Simulation summary

PBEsol predicts that Mg5Ag6Cd (Immm) has a cell volume of 425.2 Å³ and a number of formula units Z of 2.
GFN1-xTB (tight binding) gives hcp tin a unit-cell volume (2 atoms) of 40.12 Å³.
r2SCAN predicts that Hf2ZrIn (P4/mmm) has a unit cell volume (4 atoms) of 89.55 Å³.
MACE-MPA-0 (machine-learned potential) predicts that Cd2HgTe3 (F222) has a unit-cell volume (Z = 4) of 885.3 Å³.
r2SCAN gives Co3In2Ge2 (Immm) a unit cell volume of 211.0 Å³ and a number of formula units Z of 2.
vdW-DF gives CsK3I2Br2 (I4/mmm) a unit-cell volume of 728.6 Å³ and a number of formula units Z of 2.
PBE gives calcium hexaboride (Pm-3m) a cell volume V of 71.18 Å³, a number of formula units Z of 1 and a volume per atom of 10.17 Å³.
r2SCAN+rVV10 predicts that SrSCl (Immm) has a unit cell volume (Z = 4) of 324.8 Å³.
r2SCAN predicts that Ba2B6O11 (Pc) has a unit cell volume of 419.5 Å³ and a number of atoms in the cell of 38.
HSE06 predicts that Ti2RuC (P63/mmc) has a unit cell volume of 99.21 Å³ and a number of formula units Z of 2.
HSE06 predicts that ZnNiTe3O8 (C2) has a unit cell volume of 761.3 Å³ and a number of formula units Z of 4.
OFR2 gives Al3SbAs2 (P-3m1) a conventional cell volume of 118.5 Å³ and a number of atoms in the cell of 6.